Computed values

crystal	space group	system	functional	remark	result
CoPtCu	P4mm	-	EAM (force field)	-	arithmetic mean of the Voigt and Reuss shear moduli 52.41 GPa; E_Hill 143.2 GPa; c11 266.6 GPa; c12 117.7 GPa; c13 160.9 GPa; c33 198.4 GPa
Sr2SiGeO6	P21	-	DFT (r2SCAN)	-	softest optical mode frequency at q = 0 (negative if unstable) 49.27 1/cm; mean clamped-ion dielectric constant 2.882; polarization-averaged long-wavelength refractive index 1.698
SrTiGeO5	C2/c	-	hybrid DFT (HSE06)	-	calculated band gap 4.44 eV
Y2SiSe	I41/amd	temperature: 300, mass of: Se, mass: 32.0	Boltzmann equation in r2SCAN, with Se's mass set to 32	without scattering by electrons; metallic, and in good metals electrons carry most of the heat; the lattice part leaves out scattering by electrons, so may be too high	phonon thermal conductivity along the b axis at room temperature from r²SCAN Boltzmann transport calculations with the mass of one atomic species modified 20.68 W m⁻¹ K⁻¹; c-axis lattice thermal conductivity at room temperature from the Boltzmann transport equation in r2SCAN with the atomic mass of one element altered 13.18 W m⁻¹ K⁻¹
TbH2Br	R-3m	valence-band holes	r2SCAN with spin–orbit coupling	-	thermopower at room temperature for a doping level of 1e+18 cm⁻³ 421 uV/K; thermopower at room temperature for a doping level of 1e+19 cm⁻³ 224 uV/K; thermopower at room temperature for a doping level of 1e+20 cm⁻³ 53 uV/K
Cs2RbOsO4	C2	-	DFT (r2SCAN)	-	Curie–Weiss θ 1.1 K
HgGaSbTe	R3m	-	r2SCAN+rVV10	-	modulus of rigidity 22 GPa; modulus of elasticity 58 GPa
CsTa2(P3O10)(PO4)2	P-1	-	DFT (r2SCAN)	-	O 2p orbital occupancy per atom 5.0; normalized first moment of the occupied O 2p projected density of states about the VBM -3.30 eV
Na2TiF6	P321	valence-band holes	r2SCAN with spin–orbit coupling	The holes are so heavy that they may hop rather than move in bands, which the calculation assumes	(PF/τ)_max (300 K) 2.1 ×10¹⁰ W/(m K² s); (PF/τ)_max (600 K) 1.7 ×10¹⁰ W/(m K² s); (PF/τ)_max (900 K) 1.7 ×10¹⁰ W/(m K² s)
BiWO4	Cmcm	-	r2SCAN+U	-	spin polarisation of the current 100 %
MoAl4	Cm	at 300 K	DFT (r2SCAN)	metallic, and in good metals electrons carry most of the heat; the lattice part leaves out scattering by electrons, so may be too high	lattice thermal conductivity κL in the a direction 5.4 W m⁻¹ K⁻¹; b-axis lattice thermal conductivity 2.8 W m⁻¹ K⁻¹; c-axis lattice thermal conductivity 4.6 W m⁻¹ K⁻¹
In(SeO3)(OH)	P-1	(001) surface plane, terminated by 2 O, with Se beneath	DFT (r2SCAN)	-	displacement of surface oxygen atoms away from the middle of the slab -0.02 Å
Sr4SeS3	C2/m	-	r2SCAN+rVV10	-	density of states effective mass for electrons 1.0 m_e; conduction-band effective DOS at room temperature 2.5e+19 cm^-3; energy offset of the second conduction band from the first 0.84 eV; hole effective mass mp* 0.93 m_e; hole DOS effective mass 1.1 m_e; valence-band effective DOS at room temperature 3.1e+19 cm^-3
Rb2NbF6	P-3m1	-	DFT (r2SCAN)	-	energy above the hull (EAH) 0.0 meV per atom; cohesive energy Ec 4.73 eV per atom; density 4.15 g/cm^3
K2TlVSe4	I-42m	at 1 GPa	PBEsol+DMFT	-	long-time d-shell moment in the paramagnet (maximum over sites) 0.000 μB; maximum instantaneous local moment of a d shell 1.746 μB
CsAgBr2	Cmcm	CB electrons	HSE06 with spin–orbit coupling	-	(PF/τ)_max (300 K) 2.3 ×10¹⁰ W/(m K² s); (PF/τ)_max (600 K) 6.3 ×10¹⁰ W/(m K² s); (PF/τ)_max (900 K) 11 ×10¹⁰ W/(m K² s)
BiF4	I41/amd	-	DFT (r2SCAN)	-	calculated band gap 0.00 eV
Sc2InSe4	Cmcm	(023) surface plane, terminated by half a layer of Se, with Se and Se beneath	DFT (r2SCAN)	-	E_surf 0.36 J/m²
Nb3TcO10	I4/mmm	double counting: following, bands: pbesol, kelvin: 600	PBEsol+DMFT at 600 K	-	spectral weight on magnetic ions normalised to the total at the poorer edge of the DMFT energy gap, assigned 0 if there is no gap or a broad band sets it 0.00 %
Cs2Ba2USe6	C2/m	-	r2SCAN+rVV10	-	average Bader charge of Cs 0.80 e; average Bader charge of Ba 1.44 e; average Bader charge of U 2.02 e; average Bader charge of Se -1.08 e
Sc2InS	R-3m	(11-20) surface, 3.5 Å film	r2SCAN+D3(BJ)	-	E_surf 1.38 J/m²
BaSrNi4Ge2	P-6m2	(10-11) surface, ending in half a plane of Ni over Ge	DFT (r2SCAN)	-	E_vac − EF 3.98 eV
Fe3Rh4In	P4/mmm	double counting: fixed, bands: r2scan, kelvin: 600	r2SCAN+DMFT at 600 K with a fixed double counting	-	spectral weight on magnetic ions normalised to the total at the poorer edge of the DMFT energy gap, assigned 0 if there is no gap or a broad band sets it 0.00 %; mean long-time local moment on iron in dynamical mean-field theory 2.86 μB
IrAu2Sn6	Immm	-	DFT (r2SCAN)	-	atomic volume 23.9 Å^3/atom
Na2SnTeO6	P21/c	-	DFT (r2SCAN)	-	Frohlich constant for electrons 1.82; conduction-band polaron binding energy 122 meV; effective mass of the electron polaron 0.69 m_e; Fröhlich coupling constant α for holes 5.82; average longitudinal optical (LO) phonon energy 65 meV
Lu2CuB4O10	P21/c	-	DFT (r2SCAN)	-	magnetization 0.078 T
HfTiCu3	P4/nmm	-	hybrid DFT (HSE06)	-	density of electronic states g(E) within roughly 0.2 eV on either side of the Fermi level 0.385 states/eV per atom
TaNbW2S8	P3m1	neutral W vacancy (site 2 of 2), 36-atom cell, from the pure elements	MACE-MPA-0 (machine-learned potential)	doubtful: it includes the strain energy of another functional's geometry	energy of formation 4.77 eV
LuAlO3 perovskite	-	-	DD-RSH-CAM with spin-orbit coupling	-	calculated Eg^dir − Eg (DD-RSH-CAM) 0.00 eV
NiFeO(PO4)	Pnma	at 600 K	r2SCAN+U	-	50% thermal conductivity accumulation frequency 67 1/cm; 90% thermal conductivity accumulation frequency 232 1/cm
CsCaI2Cl	P4/mmm	-	r2SCAN+rVV10	-	density of states effective mass for electrons 0.72 m_e; conduction-band effective DOS at room temperature 1.5e+19 cm^-3; energy offset of the second conduction band from the first 0.36 eV; hole effective mass mp* 1.2 m_e; hole DOS effective mass 1.9 m_e; valence-band effective DOS at room temperature 6.5e+19 cm^-3
GaAl2N3	I-4m2	+2.4% uniaxial strain along [100], other dimensions held	DFT (r2SCAN)	-	strain energy Es 7.528 meV per atom; σ (uniaxial, tension positive) 9.453 GPa